According to vdW-DF2, NbF$_4$ (I4/mmm) (-2% uniaxial strain along [100]) has a density of states within about 0.2 eV of the Fermi level of 0.644 states/eV per atom, an energy relative to the unstrained cell of 5.445 meV/atom and a uniaxial stress, positive in tension of -5.574 GPa.

According to PBEsol, AgSrP (P$\bar{6}$m2) (on the lattice of SrPdP) has a density of states within about 0.2 eV of the Fermi level of 0.351 states/eV per atom, a mean Fermi velocity of 4.104 10⁵ m/s, a Drude plasma energy (mean over directions) of 3.063 eV, a Drude plasma energy (in the basal plane) of 3.420 eV, a Drude plasma energy (along c) of 2.180 eV and a resistivity times mean free path, ρλ (mean over directions) of 27.33 10⁻¹⁶ Ω m².

At the MS0 level, Ni$_2$LaP$_2$ (I4/mmm) (at 5 GPa) shows a density of states within about 0.2 eV of the Fermi level of 0.350 states/eV per atom.

According to r2SCAN, CoSr$_2$O$_2$Cl$_2$ (I4/mmm) has a density of states within about 0.2 eV of the Fermi level of 0.088 states/eV per atom, a spin polarisation near the Fermi level of -32.98 % and a largest spin moment on one atom of 2.382 μB.

At the r2SCAN level, PbY$_3$C (Pm$\bar{3}$m) shows a density of states within about 0.2 eV of the Fermi level of 0.455 states/eV per atom.

At the BEEF-vdW level, Ga$_2$Au$_2$Pd$_3$ (C2/m) shows a density of states within about 0.2 eV of the Fermi level of 0.395 states/eV per atom.

According to r²SCAN+D3(BJ), CrV$_2$S$_6$ (C2/m) has a density of states within about 0.2 eV of the Fermi level of 0.458 states/eV per atom, a spin polarisation near the Fermi level of 84.38 % and a largest spin moment on one atom of 2.587 μB.

At the PBEsol level, W$_2$YB$_6$ (P6/mmm) shows a density of states within about 0.2 eV of the Fermi level of 0.426 states/eV per atom, a shear modulus (Hill average) of 161.1 GPa, a Young's modulus (Hill average) of 404.6 GPa, an elastic constant C11 of 541.1 GPa, an elastic constant C12 of 108.2 GPa and an elastic constant C13 of 220.7 GPa.

According to HSE06, the (11$\bar{2}$0) surface of GaCuPdCa (R3m) (12.8 Å film) has a density of states within about 0.2 eV of the Fermi level of 0.409 states/eV per atom.

According to PBEsol, Al$_2$AuTi (P4/mmm) has a density of states within about 0.2 eV of the Fermi level of 0.467 states/eV per atom, a mean Fermi velocity of 4.951 10⁵ m/s, a shear modulus (Hill average) of 72.59 GPa, a Young's modulus (Hill average) of 184.9 GPa, an elastic constant C11 of 222.3 GPa and an elastic constant C12 of 100.0 GPa.

At the PBEsol level, the (001) surface of FeV$_{11}$ (Immm) (6.2 Å film) shows a density of states within about 0.2 eV of the Fermi level of 1.554 states/eV per atom.

At the r2SCAN level, Bi$_2$NiLa (P4/nmm) shows a density of states within about 0.2 eV of the Fermi level of 0.662 states/eV per atom.